| crystal | space group | case | theory | remark | result | experiment |
|---|---|---|---|---|---|---|
| Bi3SbTe6 | P21/m | electrons | HSE06+SOC | - | Seebeck coefficient at 600 K and a carrier concentration of 1e+19 cm⁻³ -361 μV/K; Seebeck coefficient at 600 K and a carrier concentration of 1e+20 cm⁻³ -176 μV/K; Seebeck coefficient at 600 K and a carrier concentration of 1e+21 cm⁻³ -41 μV/K | - |
| amorphous As50Sn15Te35 | - | - | r²SCAN+rVV10 | a learned potential made the glass; this method failed its lab check; its conductivities tend to be low | Allen-Feldman thermal conductivity at 300 K 0.155 W/m·K; thermal diffusivity at 300 K 0.116 mm²/s | - |
| diiron silicide (Fe2Si) | P-62m, hexagonal | at 1.5 GPa | mBEEF | doubtful: it relaxed to a cell whose proportions differ from the given one's by over 8% | magnetic moment per atom 1.40 Bohr magnetons per atom | - |
| SrCaTi2O6 | Pmc21, orthorhombic | free holes | HSE06+SOC | - | Seebeck coefficient at 900 K and a carrier concentration of 1e+18 cm⁻³ 872 μV/K; Seebeck coefficient at 900 K and a carrier concentration of 1e+19 cm⁻³ 674 μV/K; Seebeck coefficient at 900 K and a carrier concentration of 1e+20 cm⁻³ 475 μV/K; Seebeck coefficient at 900 K and a carrier concentration of 1e+21 cm⁻³ 278 μV/K | - |
| KCo2PdCl8 | P-1 | - | r²SCAN+U+rVV10 shifted to the HSE06 gap | - | refractive index in the long-wavelength limit 2.15; ion-clamped dielectric constant 4.61; n at 589 nm 2.38; optical birefringence (λ → ∞) 0.135; double refraction for 589 nm light 0.267; direct absorption onset at α = 1 μm⁻¹ 1.46 eV | - |
| Mg14NiSn | Amm2, orthorhombic | - | r2SCAN | - | width of the hyperbolic frequency range 0.00 eV; mean imaginary part of the interband dielectric function from 800 to 2500 nm 78 | - |
| Hg4SiSe6 | Cc | - | r²SCAN+rVV10 | - | mean Bader effective charge Q_B of Hg 0.45 e; mean Bader effective charge Q_B of Si 2.28 e; mean Bader effective charge Q_B of Se -0.68 e | - |
| PbCd2NpO6 | R3, rhombohedral | - | r²SCAN+U | - | Np-site μ_spin magnitude (incl. SOC) 1.03 μ_B | - |
| brezinaite (Cr3S4) | C2/m, monoclinic | - | r2SCAN | - | heat of formation -1.02 eV atom⁻¹ | formation enthalpy -0.8872 eV/atom (brezinaite, 298.15 K) |
| AgGaSiSe4 | I-4, tetragonal | substitutional Sn on the Ga site (Sn_Ga) | HSE06 | - | transition level ε(+1/0) measured from the VBM 1.51 eV; transition level ε(+1/0) measured down from the CBM 1.14 eV; transition level ε(0/-1) measured from the VBM 1.56 eV; transition level ε(0/-1) measured down from the CBM 1.09 eV | - |
| YCo3 | R-3m | - | r2SCAN | - | reflectance at 450 nm 59 %; reflectance at 550 nm 58 %; reflectance at 633 nm 59 %; reflectance at 650 nm 59 % | - |
| IrCuIn2 | Amm2, orthorhombic | - | r2SCAN | - | Ir 5d electron count per atom (filled states) 8.2; occupied Ir 5d band centre relative to E_F -2.71 eV; Cu 3d electron count per atom (filled states) 9.7; occupied Cu 3d band centre relative to E_F -3.21 eV; In 5s electron count per atom (filled states) 1.1; occupied In 5s band centre relative to E_F -6.18 eV | - |